Calculated properties

## chalcopyrite zinc tin phosphide (I-42d, No. 122), +3% uniaxial strain along [110], other dimensions held
r2SCAN meta-GGA results
mean nearest-neighbour distance: 2.429 angstrom
minimum first-shell coordination distance d<sub>min</sub> of Zn: 2.395 angstrom
largest Zn–ligand distance in the first coordination shell: 2.422 angstrom

## Sc<sub>10</sub>Ge<sub>3</sub>Si<sub>3</sub> (P-62m, No. 189)
r2SCAN meta-GGA results
DOS at the Fermi level: 0.56 per eV per atom

## Rb<sub>2</sub>NaInCl<sub>4</sub> (P2/m, No. 10)
DFT (PBEsol) results
mean atomic volume: 31 Å^3/atom

## Cs<sub>2</sub>TcBr<sub>4</sub>Cl<sub>2</sub> (C2/m, No. 12)
r2SCAN+rVV10 shifted to the HSE06 gap results
direct optical absorption onset E<sub>onset</sub> at 1 μm⁻¹: 2.94 eV
calculated blueshift of the absorption onset from the bandgap: 0.04 eV
direct optical absorption onset E<sub>onset</sub> at 10 μm⁻¹: 3.03 eV
α<sub>dir</sub>(589 nm): 0.00 per μm
ideal solar cell efficiency for a 0.5 μm thick absorber with direct absorption only: 5.3 %

## PtZr<sub>3</sub>S<sub>6</sub>Se<sub>2</sub> (R-3m, No. 166), -0.8% uniaxial strain along [0001]
GFN1-xTB (tight binding) results
mean atomic volume: 23 Å^3/atom

## Rb2ZrCl4Br2 (C2/m), (010) surface, 7.2 Å film
DFT (PBEsol) results
surface ionization energy: 7.0 eV

## Fe<sub>3</sub>In (Fm-3m, No. 225)
DFT (PBEsol) results
formation energy from the elements: 0.2 eV/atom

## c-boron arsenide, complex of beryllium incorporated on the boron sublattice and beryllium incorporated on the boron sublattice
r2SCAN meta-GGA results
lowest energy found at a separation of 4.78 Å relative to the nearest-neighbor pair (charge state -2): -0.14 eV

## gadolinium oxide (Gd<sub>2</sub>O<sub>3</sub>) (P-1, No. 2)
HSE06 hybrid DFT results
calculated band gap E<sub>g</sub>: 5.4 eV
expt.: Gd2O3 (Ia-3): band gap = 5.5 eV

## Na4Ga3Ge3O12Cl (P-43n)
r2SCAN meta-GGA results
mean atomic volume: 16 Å^3/atom

## Y<sub>5</sub>Bi (Cmmm, No. 65)
r2SCAN meta-GGA results
small-sphere absorption in water over the 400–700 nm range: 19 μm²/μm³
small-sphere absorption in water over the 700–1350 nm range: 6.2 μm²/μm³

## Ba<sub>2</sub>Pb<sub>2</sub>YCu<sub>3</sub>O<sub>8</sub> (P222<sub>1</sub>, No. 17)
r2SCAN shifted to the HSE06 gap results
refractive index in the long-wavelength limit: 2.37
high-frequency dielectric constant ε<sub>∞</sub>: 5.63
index of refraction n for 589 nm light: 2.65
long-wavelength birefringence: 0.187
optical anisotropy Δn (589 nm): 0.265
direct optical absorption onset E<sub>onset</sub> at 1 μm⁻¹: 2.07 eV

## Ru<sub>4</sub>FeGa<sub>5</sub> (P4/mmm, No. 123)
DFT-LDA results
DOS within ~0.2 eV of E<sub>F</sub>: 0.926 states/eV per atom
spin polarisation near the Fermi level: -17.30 %
maximum spin magnetic moment on a single atom: 1.157 μB

## Ta3W2 (I4/mmm)
DFT (PBEsol) results
mean atomic volume: 17 Å^3/atom

## Na2PtRh2O6 (C2/m)
HSE06 hybrid DFT results
calculated lowest direct bandgap: 3.20 eV
calculated energy gap including spin-orbit interaction: 3.06 eV
calculated direct band gap with SOC: 3.24 eV

## Al<sub>0.5</sub>Sn<sub>0.5</sub>O<sub>1.5</sub>N<sub>0.17</sub>/4H-SiC interface
r2SCAN with hybrid band edges results
remark: a learned potential made the glass
valence-edge offset (barrier for holes from the semiconductor into the insulator): 1.726 eV

## Sm(NO<sub>3</sub>)<sub>3</sub>·6H<sub>2</sub>O (P-1, No. 2)
r2SCAN+rVV10 results
electron DOS effective mass: 9.5 mₑ
conduction-band effective DOS at room temperature: 7.3e+20 cm^-3
energy separation between the two lowest conduction bands: 0.05 eV
hole effective mass m<sub>h</sub>*: 39 mₑ
valence band DOS mass: 16 mₑ
300 K effective density of valence-band states N<sub>V</sub>: 1.7e+21 cm^-3

## scheelite lutetium niobate (I4<sub>1</sub>/a, No. 88), oxygen vacancy
r2SCAN with HSE06 band edges results
remark: further charges may be stable
number of singly occupied orbitals in the +2 charge state: 0.00
number of singly occupied orbitals in the +1 charge state: 1
number of singly occupied orbitals in the 0 charge state: 0.00

## TiSbSe<sub>3</sub> (Pnma, No. 62)
r2SCAN+rVV10 results
mass density: 5.52 g/cm3
cohesive energy (E<sub>coh</sub>): 4.00 eV/atom
Fermi-level density of states: 0.116 per eV per atom

## BeSiP<sub>2</sub> (I-42d, No. 122), beryllium vacancy
HSE06 hybrid DFT results
remark: further charges may be stable
charge-state transition level (2+/0) referenced to the VBM: 0.36 eV
charge-state transition level (2+/0) under the CBM: 1.51 eV
charge-state transition level (0/-) referenced to the VBM: 0.61 eV
charge-state transition level (0/-) under the CBM: 1.27 eV
charge-state transition level (-/2-) referenced to the VBM: 1.08 eV
charge-state transition level (-/2-) under the CBM: 0.79 eV

## In5Sn (C2/m)
r2SCAN meta-GGA results
mean atomic volume: 27 Å^3/atom

## CoAlW2O8 (P-1)
r2SCAN meta-GGA results
T<sub>CW</sub>: -71 K

## PaPtSn (F-43m, No. 216)
r2SCAN meta-GGA results
remark: the magnetic order is undecided
magnetic moment: 0.3 μ_B/atom

## Ba<sub>2</sub>LaPuO<sub>6</sub> (P2<sub>1</sub>/c, No. 14)
r2SCAN meta-GGA results
hole effective mass along c: 5.7 mₑ
b-axis hole effective mass: 8.1 mₑ